Computed values

DFT (PBEsol) predicts that GdPdSb [P6_3mc] has a cell volume V (6 atoms) of 132.4 Å³.